thortveitite-type scandium digermanate, (100)-plane biaxial strain: +1.5%, cell clamped out of plane by GGA-PBEsol -> softest optical mode frequency at q = 0 (negative if unstable) -40.16 cm^-1
CaMgAgGa (F-43m, No. 216) by GGA-PBEsol -> softest optical mode frequency at q = 0 (negative if unstable) 80.40 cm^-1, EPC constant λ 0.642, electron MFP at 300 K 5.688 nm